When Cu-site Mn (5-fold site) in Sr2MgCu3As4 (space group C222) (substituted fraction x = 1/9) is calculated with DFT-HSE06, the DOS near E_F (about ±0.4 eV) is 0.098 states/eV per atom, the total magnetic moment per cell is 4.514 μB and the max. atomic spin moment m_s is 4.147 μB.
We ran LDA (VWN) on CuAg2 (space group Fmmm) (remark: doubtful: the cells may differ in a second way, such as a distortion that only some of them made, so their differences needn't come from the stated change) and found that its DOS near E_F (about ±0.4 eV) is 0.277 states/eV per atom.
When Ag-site Cu (6-fold site) in Ag5Se4 (space group I4/m) (substituted fraction x = 1/15) is calculated with DFT-HSE06, the DOS near E_F (about ±0.4 eV) is 0.351 states/eV per atom.
We ran DFT (LDA) on TiSn3S6Te2 (space group P3m1) (remark: doubtful) and found that its DOS near E_F (about ±0.4 eV) is 0.308 states/eV per atom.